{"compound": "VOF2", "space_group": "Imm2", "system": "sheet, 2 layers", "method": "HSE06+D3", "cleavage energy Ecl [J m⁻²]": 0.2}
{"compound": "Zr2TaSe6", "space_group": "C2/m", "system": "sheet, 2 layers", "method": "r2SCAN+D3(BJ)", "cleavage energy Ecl [J m⁻²]": 0.4}
{"compound": "Bi2STeI2", "space_group": "Pm", "system": "sheet, 3 layers", "method": "HSE06+D3", "cleavage energy Ecl [J m⁻²]": 0.2}
{"compound": "tetragonal antiperovskite Li2HOCl", "system": "sheet, 2 layers", "method": "SevenNet-l3i5+D3(BJ) (machine-learned potential)", "cleavage energy Ecl [J m⁻²]": 0.9}
{"compound": "ErSeI", "space_group": "Pmmn", "system": "sheet, 2 layers", "method": "rVV10", "remark": "not the ground state; doubtful: the cells may be in different spin or electronic states, so their differences needn't come from the stated change", "cleavage energy Ecl [J m⁻²]": -0.1}
{"compound": "1T-tin disulfide", "system": "sheet, 1 layer", "method": "r2SCAN+rVV10", "cleavage energy Ecl [J m⁻²]": 0.3}
{"compound": "tetragonal tin monoxide", "system": "sheet, 3 layers", "method": "LDA", "cleavage energy Ecl [J m⁻²]": 0.5}
{"compound": "YInSe3", "space_group": "P3m1", "system": "sheet, 3 layers", "method": "r2SCAN+D3(BJ)", "cleavage energy Ecl [J m⁻²]": 0.5}